trigonal MgGeN₂ (magnesium germanium nitride) (P3m1), at the lattice parameters of MgSiN₂ by SevenNet-l3i5 (machine-learned potential) => GH 58.47 GPa, E_Hill 159.2 GPa, C11 294.4 GPa, C12 171.3 GPa, C13 115.2 GPa, C33 332.5 GPa